DFT results

r²SCANh gives trigonal Ca1 P2 Zn2 [P-3m1] a unit cell volume (Z = 1) of 95.15 Å³.